We ran DFT-r2SCAN on Fe3PtAs4 in Pm and found that its ΔE_hull is 166 meV per atom, its cohesive energy is 4.01 eV atom⁻¹, its electronic density of states at the Fermi level N(EF) is 0.44 per eV per atom, its γ_bare is 8.24 mJ/(mol K²), its density is 8.96 g/cm3 and its E_form (SOC) is -0.105 eV atom⁻¹.